Calculated properties

We ran derived from AMSET without the carriers' screening of phonons (r2SCAN's bands fitted to HSE06's, with spin-orbit coupling), and from the phonons' Boltzmann equation (r2SCAN) on CuGa3P2Se2 (space group P-4m2) and found that its peak figure of merit with holes at 600 K for the lattice scaled from 300 K is 0.198.